First-principles data

According to r²SCAN+D3(BJ), AuAsO4 (100) (space group I-4) (15.1 Å thick film) has a surface electron affinity of 6.2 eV.
According to r²SCAN+rVV10 with HSE06 band edges, Eu on Ba's site in Ba2SeS (space group R-3m) has a zero-phonon line for electron capture in charge state +1 of 1.81 eV, a Franck–Condon shift for electron capture at charge +1 of 0.40 eV, a mean energy of the phonons coupled to electron capture by a center of charge +1 of 20 meV, a lower limit on the Huang–Rhys factor for electron capture by a center of charge +1 of 20.1, a classical activation energy for non-radiative electron capture by a centre of charge +1 of 1.25 eV and a peak emission energy Eem for electron capture at charge +1 (if radiative) of 1.41 eV.
According to r²SCAN+rVV10, Cs(110) deposited on AgCd2GaS4(010) (remark: this method failed a lab check: work of separation) has a W_sep of 0.76 J/m2.
At the DFT-r2SCAN level, PuWN3 (space group R3c) shows a (ρλ)_max (worst transport axis) of 659 ×10⁻¹⁶ Ω m² and a transport spin polarization of -82 %.
According to DFT-r2SCAN, Rh2SnAs (space group P21/m) has an average Bader volume of Rh of 17.1 Å^3, an average Bader volume of Sn of 18.3 Å^3 and an average Bader volume of As of 15.8 Å^3.
At the r²SCAN+rVV10 level, NaAc2InTe4 (space group P2/m) shows a magnitude of the In quadrupole coupling constant of 1.85 MHz and a highest In NQR frequency of 0.306 MHz.
According to DFT-HSE06, Fe3GaAl2 (space group P4/mmm) ((001) plane strained biaxially by -3.6%, remaining dimensions unchanged) has a density of states N(E) averaged over approximately EF ± 0.2 eV of 0.296 states/eV per atom, a spin polarization near the Fermi level of -26.64 %, a max. atomic spin moment ms of 2.586 μB, a strain energy Es of 184.5 meV atom⁻¹ and an average in-plane normal stress (+ tensile, − compressive) of -13.54 GPa.
At the r²SCAN with HSE06 band edges level, Si(110) contacted by ZrNi2Ga (remark: this method failed its lab check) shows an electron barrier height of 0.35 eV and a hole barrier height of 0.77 eV.
According to DFT-r2SCAN, K2TaO3F (space group I4mm) has a hull distance of 4 meV atom⁻¹, a crystal binding energy relative to isolated atoms of 5.65 eV per atom, a crystallographic density Dx of 5.07 g cm⁻³ and a ΔHf (incl. SOC) of -2.922 eV per atom.
According to r²SCAN+rVV10 with HSE06 band edges, an As interstitial in As2SO6 (space group P21212) (remark: further charges may be stable) has an unpaired electron number in the q = -3 state of 0.00.
According to r²SCAN+rVV10, Ag(111) deposited on Zr2N2S(0001) (remark: this method failed a lab check: work of separation) has a W_sep of 1.00 J/m2.
At the DFT-r2SCAN level, Ag3SnI2F6 (space group C2/m) shows a plasma energy ħω_p of 1.36 eV, a vF,rms of 1.79 ×10⁵ m/s, a resistivity–mean free path product (ρλ) of 52.7 ×10⁻¹⁶ Ω m², a min. plasma freq. of 0.94 eV, a highest plasma frequency ωp in any direction of 1.66 eV and a figure of merit ρλ along the optimal transport axis of 37.1 ×10⁻¹⁶ Ω m².
According to DFT-r2SCAN, SrPtSn (space group Pnma) has a bulk modulus B of 77 GPa.
At the DFT-r2SCAN level, Pd7InBi2 (space group I4/mmm) shows an ε2^inter(3 eV) of 10 and an ε2^inter(5 eV) of 5.6.
At the DFT-r2SCAN level, La2Pd4Zn3 (space group Cmce) shows a bulk modulus B of 99 GPa.
At the DFT-r2SCAN level, Sr3Zn3Bi (space group P63/m) shows a real part of the dielectric constant at a wavelength of 633 nm of -2.6 and a dielectric loss factor ε″ at 633 nm wavelength of 17.